Computed values

compound	symmetry	method	result
In7P6As	R3m	GFN1-xTB (tight binding)	volume of the unit cell (hexagonal axes, Z = 3) 1126 Å³
Nb3ZrC4	Pmmm, orthorhombic	HSE06	volume of the unit cell (8 atoms) 91.60 Å³
InCuPt2	P4/mmm, tetragonal	r2SCAN	volume of the unit cell (4 atoms) 61.67 Å³; volume per atom 15.42 Å³
TiNi3	P63/mmc	r2SCAN	volume of the unit cell (24 atoms) 273.4 Å³